| compound | symmetry | system | theory | volume [Å³/atom] |
|---|---|---|---|---|
| ScBr2I | C2/m | (001) plane strained biaxially by +2.4% | PET-MAD-S 1.6+D3(BJ) (machine-learned potential) | 34.4 |
| Cs4NaIn2TaS8 | P42/nmc | - | r2SCAN+rVV10 | 29.8 |